DFT results

We ran r2SCAN on VCrZn (space group P4/nmm) and found that its ρ is 6.76 g cm⁻³, its cohesive energy of the solid is 3.18 eV per atom and its total DOS at the Fermi energy is 0.382 per eV per atom.